| Crystal | Symmetry | System | Theory | Remark | Result |
|---|---|---|---|---|---|
| C₈H₁₂N₂O₅ | P-1 | - | r2SCAN+rVV10 | - | ΔE_hull 188 meV atom⁻¹; cohesive energy Ec 4.67 eV/atom; density 1.55 g/cm³ |
| Ca₂P₂S₆ | P2₁/c | S vacancy, Wyckoff position 4e (0.27, 0.69, 0.95), at the chemical potential limit most favorable to the defect | r2SCAN with HSE06 band edges | further charges may be stable | E_f(q = +2, EF = E_VBM) -0.50 eV; E_f(q = +1, EF = E_VBM) -0.01 eV; E_f(q = 0, EF = E_VBM) 0.82 eV |
| InPd₂Zn | Fm-3m | - | HSE06 | - | near-Fermi-level density of states (DOS, window half-width ≈ 0.2 eV) 0.297 states/eV per atom; average vF 12.07 10⁵ m/s |
| Ba2SrBi2 | Cmc21 | - | r2SCAN | signs depend on the cell's orientation | SHG coefficient d32 -41.1 pm/V; SHG coefficient d33 18.4 pm/V; SHG coefficient d31 9.47 pm/V |
| NbRuSb (110)/Cu₂O (110) stack | - | - | r2SCAN+rVV10 | - | smallest cross-interface atomic separation 2.08 angstrom |
| ScSbO4 | I41md | - | r2SCAN | - | electron DOS mass mde 0.37 m_e; NC (300 K) 5.7e+18 cm⁻³; energy separation to the next conduction band 1.73 eV; mh* 1.9 m_e; density-of-states mass md* for holes 1.8 m_e; effective valence band density of states (300 K) 6.3e+19 cm⁻³ |
| IrSiTe | Pbca | - | r2SCAN | - | formation energy -0.55 eV/atom |
| BeCu₂GeS₄ | I-4 | gap: HSE06, wavelength: 589, thickness: 500 | an independent-particle absorption spectrum (r2SCAN, shifted to HSE06's gap) | - | computed offset of the absorption edge above Eg 0.24 eV; n at 589 nm 2.83; optical anisotropy Δn (589 nm) 0.011 |
| MgSnSbBi | R3m | - | PET-OMat-S (machine-learned potential) | - | stiffness matrix element C44 8.40 GPa; VRH Poisson's ratio 0.385; longitudinal acoustic velocity (polycrystalline average) 2.734 km/s; S-wave velocity of the polycrystalline material 1.185 km/s; elastic-constant Debye temperature TD 119.2 K |
| 2D heterostructure WTeSe/PtSe₂ | - | - | r2SCAN+rVV10 with HSE06 band edges | this method failed a lab check: barrier for holes | valence-band edge of the bottom layer above that of the top layer -0.412 eV |
| AgCu₂Pd₃ | P4/mmm | - | r2SCAN | - | phonon energy at 50% accumulation of the 77 K electrical resistivity 10 meV |
| CuMoSi₂ | Cm | - | r2SCAN | - | formation energy -0.32 eV/atom |
| Pt₂LaAs | I-42d | - | OFR2 | - | cell volume per atom 24.1 A^3/atom |
| NbMnCdZnO₆ | P1 | opposite spins on successive (100) layers | HSE06 | - | largest single-site spin moment (m_max) 3.746 μB |
| Ir₃Ni | Imm2 | - | r2SCAN | - | cell volume per atom 13.6 A^3/atom |
| BaO₂ (barium peroxide) | C2/c | - | r2SCAN shifted to the HSE06 gap | - | E_onset (direct absorption, α = 1/μm) 5.39 eV; computed absorption onset energy minus bandgap 0.40 eV; E_onset (direct absorption, α = 10/μm) 5.72 eV; direct optical absorption coefficient α at λ = 589 nm 0.00 per μm; photovoltaic efficiency limit of a 0.5 μm film from direct optical transitions 0.0 % |